Sc6Ti2O13 (Amm2) / r2SCAN, of the electrons alone, at long wavelengths / n_max − n_min: 0.025 / real part of the refractive index: 2.061
NaBiSiS4 (P4/nnc) / r2SCAN, of the electrons alone, at long wavelengths / n_max − n_min: 0.817 / real part of the refractive index: 2.304
In2W3O12 (Pbcn) / r2SCAN, of the electrons alone, at long wavelengths / n_max − n_min: 0.023 / real part of the refractive index: 1.673
Gd2CuO4 (I4/mmm) / HSE06, on the structure from r2SCAN+U, of the electrons alone, at long wavelengths / n_max − n_min: 0.268 / real part of the refractive index: 2.166
Li2Ta2OSF8 (P4/n) / r2SCANh, of the electrons alone, at long wavelengths / n_max − n_min: 0.351 / real part of the refractive index: 1.596
ordered AlSb0.5P0.5 (I-42d) / HSEsol, of the electrons alone, at long wavelengths / n_max − n_min: 0.004 / real part of the refractive index: 2.991
La3BiSe6 (Cmc21) / r2SCAN, of the electrons alone, at long wavelengths / n_max − n_min: 0.290 / real part of the refractive index: 2.776
AgAuI2 (C2/c) / HSEsol, of the electrons alone, at long wavelengths / n_max − n_min: 0.384 / real part of the refractive index: 2.307
La3BiO7 (Cmcm) / r2SCANh, of the electrons alone, at long wavelengths / n_max − n_min: 0.014 / real part of the refractive index: 2.073